Calculated properties

compound, symmetry, theory, result
triclinic AgRuH2Cl8, P-1, r²SCAN+rVV10 shifted to the HSE06 gap, calculated absorption onset relative to the band gap 0.27 eV; photon energy at which the direct absorption coefficient reaches 10 μm⁻¹ 1.07 eV; α_direct at λ = 589 nm 13 per μm; limiting efficiency of a 0.5-micrometre-thick solar cell based on the direct absorption spectrum 20.9 %
trigonal Cs3TlNp2O9, P-3m1, r²SCAN shifted to the HSE06 gap, calculated absorption onset relative to the band gap 0.58 eV; photon energy at which the direct absorption coefficient reaches 10 μm⁻¹ 3.15 eV; α_direct at λ = 589 nm 0.00 per μm; limiting efficiency of a 0.5-micrometre-thick solar cell based on the direct absorption spectrum 6.7 %
KNa3Np2S6, C2/m, r²SCAN shifted to the HSE06 gap, calculated absorption onset relative to the band gap 0.11 eV; photon energy at which the direct absorption coefficient reaches 10 μm⁻¹ 3.42 eV; α_direct at λ = 589 nm 0.00 per μm; limiting efficiency of a 0.5-micrometre-thick solar cell based on the direct absorption spectrum 15.3 %
triclinic KAg2VBr6, P1, r²SCAN+U+rVV10 shifted to the HSE06 gap, calculated absorption onset relative to the band gap 0.09 eV; photon energy at which the direct absorption coefficient reaches 10 μm⁻¹ 1.88 eV; α_direct at λ = 589 nm 4.8 per μm; limiting efficiency of a 0.5-micrometre-thick solar cell based on the direct absorption spectrum 25.0 %
monoclinic PbYAgS3, C2/m, r²SCAN shifted to the HSE06 gap, calculated absorption onset relative to the band gap 0.32 eV; photon energy at which the direct absorption coefficient reaches 10 μm⁻¹ 3.02 eV; α_direct at λ = 589 nm 0.36 per μm; limiting efficiency of a 0.5-micrometre-thick solar cell based on the direct absorption spectrum 15.3 %
orthorhombic SrYAuSe3, Cmcm, r²SCAN+rVV10 shifted to the HSE06 gap, calculated absorption onset relative to the band gap 0.14 eV; photon energy at which the direct absorption coefficient reaches 10 μm⁻¹ 3.15 eV; α_direct at λ = 589 nm 0.62 per μm; limiting efficiency of a 0.5-micrometre-thick solar cell based on the direct absorption spectrum 18.5 %
triclinic V3O4F2, P1, r²SCAN+U shifted to the HSE06 gap, calculated absorption onset relative to the band gap 0.03 eV; photon energy at which the direct absorption coefficient reaches 10 μm⁻¹ 1.35 eV; α_direct at λ = 589 nm 35 per μm; limiting efficiency of a 0.5-micrometre-thick solar cell based on the direct absorption spectrum 31.7 %
monoclinic Rb3Sr2PaTe6, C2/m, r²SCAN+rVV10 shifted to the HSE06 gap, calculated absorption onset relative to the band gap 0.20 eV; photon energy at which the direct absorption coefficient reaches 10 μm⁻¹ 2.63 eV; α_direct at λ = 589 nm 0.00 per μm; limiting efficiency of a 0.5-micrometre-thick solar cell based on the direct absorption spectrum 12.4 %
triclinic Na2AgICl6, P1, r²SCAN+rVV10 shifted to the HSE06 gap, calculated absorption onset relative to the band gap 0.02 eV; photon energy at which the direct absorption coefficient reaches 10 μm⁻¹ 1.86 eV; limiting efficiency of a 0.5-micrometre-thick solar cell based on the direct absorption spectrum 26.5 %
U3O7S, Pm, r²SCAN+U shifted to the HSE06 gap, calculated absorption onset relative to the band gap 0.02 eV; photon energy at which the direct absorption coefficient reaches 10 μm⁻¹ 2.27 eV; α_direct at λ = 589 nm 0.00 per μm; limiting efficiency of a 0.5-micrometre-thick solar cell based on the direct absorption spectrum 16.9 %
tetragonal LaAuOTe, P4/nmm, r²SCAN shifted to the HSE06 gap, calculated absorption onset relative to the band gap 0.08 eV; photon energy at which the direct absorption coefficient reaches 10 μm⁻¹ 2.46 eV; α_direct at λ = 589 nm 3.0 per μm; limiting efficiency of a 0.5-micrometre-thick solar cell based on the direct absorption spectrum 26.4 %
MgNbVO6, P42nm, r²SCAN shifted to the HSE06 gap, calculated absorption onset relative to the band gap 0.42 eV; photon energy at which the direct absorption coefficient reaches 10 μm⁻¹ 2.83 eV; α_direct at λ = 589 nm 0.00 per μm; limiting efficiency of a 0.5-micrometre-thick solar cell based on the direct absorption spectrum 9.2 %
rhombohedral NaLuPo2, R-3m, r²SCAN shifted to the HSE06 gap + SOC, calculated absorption onset relative to the band gap 0.60 eV; photon energy at which the direct absorption coefficient reaches 10 μm⁻¹ 1.80 eV; α_direct at λ = 589 nm 28 per μm; limiting efficiency of a 0.5-micrometre-thick solar cell based on the direct absorption spectrum 15.5 %
Ra2OsO5(OH), Cm, r²SCAN shifted to the HSE06 gap, calculated absorption onset relative to the band gap 0.02 eV; photon energy at which the direct absorption coefficient reaches 10 μm⁻¹ 2.30 eV; α_direct at λ = 589 nm 3.9 per μm; limiting efficiency of a 0.5-micrometre-thick solar cell based on the direct absorption spectrum 24.7 %
FePa2S6, P21/c, r²SCAN shifted to the HSE06 gap, calculated absorption onset relative to the band gap 0.06 eV; photon energy at which the direct absorption coefficient reaches 10 μm⁻¹ 1.47 eV; α_direct at λ = 589 nm 32 per μm; limiting efficiency of a 0.5-micrometre-thick solar cell based on the direct absorption spectrum 31.4 %
CuAuSe2S2, P21/m, r²SCAN shifted to the HSE06 gap, calculated absorption onset relative to the band gap 0.55 eV; photon energy at which the direct absorption coefficient reaches 10 μm⁻¹ 1.70 eV; α_direct at λ = 589 nm 55 per μm; limiting efficiency of a 0.5-micrometre-thick solar cell based on the direct absorption spectrum 13.1 %
Bi2OSe2, Ibam, r²SCAN shifted to the HSE06 gap, calculated absorption onset relative to the band gap 0.14 eV; photon energy at which the direct absorption coefficient reaches 10 μm⁻¹ 2.09 eV; α_direct at λ = 589 nm 12 per μm; limiting efficiency of a 0.5-micrometre-thick solar cell based on the direct absorption spectrum 24.7 %
tetragonal CaSnSe2, P4/nmm, r²SCAN+rVV10 shifted to the HSE06 gap, calculated absorption onset relative to the band gap 0.01 eV; photon energy at which the direct absorption coefficient reaches 10 μm⁻¹ 1.41 eV
monoclinic BiTeSe, C2/m, r²SCAN+rVV10 shifted to the HSE06 gap, calculated absorption onset relative to the band gap 0.09 eV; photon energy at which the direct absorption coefficient reaches 10 μm⁻¹ 0.81 eV; α_direct at λ = 589 nm 15 per μm; limiting efficiency of a 0.5-micrometre-thick solar cell based on the direct absorption spectrum 21.0 %
orthorhombic As2Se5, Fdd2, r²SCAN+rVV10 shifted to the HSE06 gap, calculated absorption onset relative to the band gap 0.13 eV; photon energy at which the direct absorption coefficient reaches 10 μm⁻¹ 2.63 eV; α_direct at λ = 589 nm 0.00 per μm; limiting efficiency of a 0.5-micrometre-thick solar cell based on the direct absorption spectrum 11.7 %
tetragonal Ca4Bi2O, I4/mmm, r²SCAN shifted to the HSE06 gap + SOC, calculated absorption onset relative to the band gap 0.34 eV; photon energy at which the direct absorption coefficient reaches 10 μm⁻¹ 1.91 eV; α_direct at λ = 589 nm 13 per μm; limiting efficiency of a 0.5-micrometre-thick solar cell based on the direct absorption spectrum 20.6 %
monoclinic Cs3SrCr2Cl9, C2, r²SCAN+U+rVV10 shifted to the HSE06 gap, calculated absorption onset relative to the band gap 0.02 eV; photon energy at which the direct absorption coefficient reaches 10 μm⁻¹ 3.06 eV; α_direct at λ = 589 nm 0.00 per μm; limiting efficiency of a 0.5-micrometre-thick solar cell based on the direct absorption spectrum 12.5 %
Mg2PaPuO8, Cmmm, r²SCAN shifted to the HSE06 gap, calculated absorption onset relative to the band gap 0.25 eV; photon energy at which the direct absorption coefficient reaches 10 μm⁻¹ 3.26 eV; α_direct at λ = 589 nm 0.00 per μm; limiting efficiency of a 0.5-micrometre-thick solar cell based on the direct absorption spectrum 10.8 %
monoclinic CsCoTiSe3, P2_1/m, r²SCAN+rVV10 shifted to the HSE06 gap, calculated absorption onset relative to the band gap 0.12 eV; photon energy at which the direct absorption coefficient reaches 10 μm⁻¹ 1.25 eV; α_direct at λ = 589 nm 27 per μm; limiting efficiency of a 0.5-micrometre-thick solar cell based on the direct absorption spectrum 25.7 %
tetragonal Tl2CrCl5, P4/mmm, r²SCAN+U+rVV10 shifted to the HSE06 gap, calculated absorption onset relative to the band gap 0.68 eV; photon energy at which the direct absorption coefficient reaches 10 μm⁻¹ 3.86 eV; α_direct at λ = 589 nm 0.00 per μm; limiting efficiency of a 0.5-micrometre-thick solar cell based on the direct absorption spectrum 2.9 %
monoclinic RbTl2Br4, P2/m, r²SCAN+rVV10 shifted to the HSE06 gap, calculated absorption onset relative to the band gap 0.17 eV; photon energy at which the direct absorption coefficient reaches 10 μm⁻¹ 0.75 eV; α_direct at λ = 589 nm 0.014 per μm; limiting efficiency of a 0.5-micrometre-thick solar cell based on the direct absorption spectrum 6.8 %
triclinic FrCuCl6, P-1, r²SCAN+rVV10 shifted to the HSE06 gap, calculated absorption onset relative to the band gap 0.17 eV; photon energy at which the direct absorption coefficient reaches 10 μm⁻¹ 2.00 eV; α_direct at λ = 589 nm 4.1 per μm; limiting efficiency of a 0.5-micrometre-thick solar cell based on the direct absorption spectrum 17.9 %
monoclinic Cs2Ag2PdBr6, C2/m, r²SCAN+rVV10 shifted to the HSE06 gap, calculated absorption onset relative to the band gap 0.32 eV; photon energy at which the direct absorption coefficient reaches 10 μm⁻¹ 2.93 eV; α_direct at λ = 589 nm 0.00 per μm; limiting efficiency of a 0.5-micrometre-thick solar cell based on the direct absorption spectrum 7.7 %
orthorhombic HfGeSe3, Pnma, r²SCAN+rVV10 shifted to the HSE06 gap, calculated absorption onset relative to the band gap 0.14 eV; photon energy at which the direct absorption coefficient reaches 10 μm⁻¹ 2.17 eV; α_direct at λ = 589 nm 2.5 per μm; limiting efficiency of a 0.5-micrometre-thick solar cell based on the direct absorption spectrum 24.2 %
Cs2Sc2PaSe6, C2/m, r²SCAN+rVV10 shifted to the HSE06 gap, calculated absorption onset relative to the band gap 0.03 eV; photon energy at which the direct absorption coefficient reaches 10 μm⁻¹ 4.07 eV; α_direct at λ = 589 nm 5.2 per μm; limiting efficiency of a 0.5-micrometre-thick solar cell based on the direct absorption spectrum 20.3 %
monoclinic K2SbBr5, C2, r²SCAN+rVV10 shifted to the HSE06 gap, calculated absorption onset relative to the band gap 0.03 eV; photon energy at which the direct absorption coefficient reaches 10 μm⁻¹ 2.42 eV; α_direct at λ = 589 nm 0.00 per μm; limiting efficiency of a 0.5-micrometre-thick solar cell based on the direct absorption spectrum 14.2 %
orthorhombic K2PdAs2, Cmcm, r²SCAN+rVV10 shifted to the HSE06 gap, calculated absorption onset relative to the band gap 0.45 eV; photon energy at which the direct absorption coefficient reaches 10 μm⁻¹ 2.24 eV; α_direct at λ = 589 nm 1.4 per μm; limiting efficiency of a 0.5-micrometre-thick solar cell based on the direct absorption spectrum 20.2 %